Calculated properties

At the DFT (r2SCAN) level, monoclinic FePt2 [C2/m, #12] shows a net magnetic moment μ of 1.3 μB/atom.
At the DFT (r2SCAN) level, the 119Sn Mössbauer spectrum of tetragonal Tb2Ni2Sn [P4/mbm, #127] shows a tin isomer shift referenced to SnO2 or CaSnO3 of 1.76 mm/s, a Sn Mössbauer ΔEQ of -0.80 mm/s, a Vzz(Sn) of 9.71 ×10²¹ V/m² and a tin electric field gradient (EFG) asymmetry parameter of 0.00.
According to r2SCAN+U, monoclinic Sr3Co2CmO8 [Cm, #8] (remark: Two compounds that might be among its lowest competing phases, Co3Cm4O10 (structure by analogy, space group P2_1/c, with 68 atoms in its primitive cell) and SrCo2Cm2O7 (structure by analogy, space group P4_2/mnm, with 48 atoms in its primitive cell), went uncalculated, so the energy above the hull may be too low) has an energy above hull (E_hull) of 19 meV per atom.
According to DFT (r2SCAN), orthorhombic Mg2Pd3Au [Cmmm, #65] has a total DOS at the Fermi energy calculated with SOC of 0.25 per eV per atom.
At the PET-OMat-S (machine-learned potential) level, WPt3Zn2 [P4/mmm] shows a bulk modulus of 193 GPa.
According to r2SCAN with HSE06 band edges, interstitial H in SrS3 [P-421m] has a ZPL energy for electron capture by the 0 charge state of 1.41 eV, a Franck–Condon shift for electron capture at charge 0 of 0.85 eV, a free-to-bound emission peak (radiative electron capture, initial q = 0) of 0.56 eV and a full width at half maximum of the emission band at 300 K for electron capture at charge 0 of 0.52 eV.
At the hybrid DFT (HSE06) level, orthorhombic CsRb2PuCl5 [Immm, #71] shows a calculated energy gap of 0.7 eV.
At the DFT (r2SCAN) level, tetragonal La4CuZn3 [P4/mmm, #123] shows a net magnetic moment μ of 0.0 μB/atom.